First-principles data

- rhombohedral NaNCSe (space group No. 160): PBEsol cell volume (hexagonal axes, Z = 3) 256.6 Å³
- cubic NbIrCuAl (space group No. 215): r2SCAN cell volume (Z = 4) 238.9 Å³
- cubic AcS (space group No. 225): PBE cell volume V 225.9 Å³, number of atoms in the cell 8
- rhombohedral HfV2C2 (space group No. 166): PBEsol unit cell volume (hexagonal axes) 170.4 Å³, number of atoms in the cell 15, volume per atom 11.36 Å³
- triclinic AlIn5PNAs3Sb (space group No. 1): PBE volume of the unit cell (12 atoms) 315.1 Å³
- HgMg4SSe4 (space group R3m): HSE12s unit cell volume (hexagonal axes, 30 atoms) 783.7 Å³, volume per atom 26.12 Å³
- hexagonal BaCu (space group No. 194): rev-vdW-DF2 volume of the conventional unit cell (Z = 4) 276.1 Å³
- monoclinic Hf2NiPd (space group No. 12): r2SCAN unit-cell volume 276.0 Å³, number of formula units Z 4
- cubic Nb3Sn: revPBE+D3 conventional cell volume (Z = 2) 142.3 Å³, volume per atom 17.79 Å³
- hexagonal BaLiSn (space group No. 194): HSEsol+SOC unit cell volume 189.9 Å³, number of formula units Z 2
- hexagonal Rb2NaAgSe2 (space group No. 187): r2SCAN+rVV10 unit cell volume 178.9 Å³, number of formula units Z 1
- Co2NiCuIn4 (space group Pmm2): SevenNet-0 (machine-learned potential) unit cell volume 126.2 Å³, number of atoms in the cell 8